Computed values

## Ca3Mg7Ga4 in C2/m
r²SCAN results
shortest Mg–Ga bond length: 2.78 Å
shortest Ca–Ga bond length: 3.15 Å

## Y2ScGaC in P4/mmm
r²SCAN results
shortest Sc–C bond length: 2.25 Å
shortest Y–C bond length: 2.43 Å
shortest Y–Ga bond length: 3.31 Å